crystal	space group	functional	result
TlInP2Se6	P-1	PBEsol	volume of the conventional unit cell (20 atoms) 524.6 Å³
rutile-type zirconium dioxide	P42/mnm, no. 136	r2SCAN	volume of the conventional unit cell 77.18 Å³; number of atoms in the cell 6
CuCNSe	R3m, no. 160	LDA	volume of the conventional unit cell (hexagonal axes) 220.6 Å³; number of atoms in the cell 12
HfW2N3	P2/m, no. 10	r2SCAN	volume of the conventional unit cell 127.5 Å³; number of formula units Z 2
MgHfN2	I41/amd	PET-MAD-S 1.6 (machine-learned potential)	volume of the conventional unit cell 178.1 Å³; number of formula units Z 4
Ti2Ta2SeS	Imma, no. 74	HSE06+D3(BJ)	volume of the conventional unit cell 389.7 Å³; number of formula units Z 4; volume per atom 16.24 Å³
AcGe2	P6/mmm	PBE	volume of the conventional unit cell 79.98 Å³; number of formula units Z 1
FePd3Pb	I4/mmm	r2SCAN	volume of the conventional unit cell (Z = 4) 339.4 Å³; volume per atom 16.97 Å³
ordered Ge0.125Si0.875	R3, no. 146	LDA	volume of the conventional unit cell (hexagonal axes, 24 atoms) 430.1 Å³; volume per atom 17.92 Å³
galena (lead(II) sulfide)	Fm-3m, no. 225	AFQMC	volume of the conventional unit cell (Z = 4) 207.0 Å³
AgCuZnSnSe4	P1, no. 1	r2SCAN	volume of the conventional unit cell (24 atoms) 592.0 Å³
Hg2Al5In3Sb8Te2	Pm, no. 6	PET-OMAD-S (machine-learned potential)	volume of the conventional unit cell 633.8 Å³; number of atoms in the cell 20
BaSc4In5	P4/mmm, no. 123	r2SCAN	volume of the conventional unit cell (Z = 1) 249.4 Å³
NiPdZn10	Imm2, no. 44	PET-OMat-S (machine-learned potential)	volume of the conventional unit cell (Z = 2) 338.2 Å³
Y3ScCu4	Im-3m, no. 229	PET-OMAD-S (machine-learned potential)	volume of the conventional unit cell 307.2 Å³; number of atoms in the cell 16
SrCdS2O8	P-3m1, no. 164	r2SCAN	volume of the conventional unit cell (Z = 1) 173.8 Å³
orthorhombic ZnSnN2	Pna21	HSE06	volume of the conventional unit cell (Z = 4) 215.4 Å³; volume per atom 13.46 Å³
LaAgCdSb2	P3m1, no. 156	r2SCAN	volume of the conventional unit cell 143.8 Å³; number of formula units Z 1
monoclinic thorium dicarbide	-	r2SCAN	volume of the conventional unit cell 188.0 Å³; number of atoms in the cell 12; volume per atom 15.67 Å³
YMn3Al9	C2/m, no. 12	SevenNet-0 (machine-learned potential)	volume of the conventional unit cell 402.7 Å³; number of atoms in the cell 26
Y5RuCu4	P4/mmm, no. 123	MACE-MPA-0 (machine-learned potential)	volume of the conventional unit cell (Z = 1) 210.6 Å³
Mn7CuSi13	Cc, no. 9	r2SCAN	volume of the conventional unit cell (84 atoms) 1005 Å³; volume per atom 11.97 Å³
Nb2Pd	Fmmm, no. 69	rev-vdW-DF2	volume of the conventional unit cell (Z = 4) 203.1 Å³
Ta2MoSi6	C222, no. 21	r2SCAN	volume of the conventional unit cell 252.9 Å³; number of formula units Z 2; volume per atom 14.05 Å³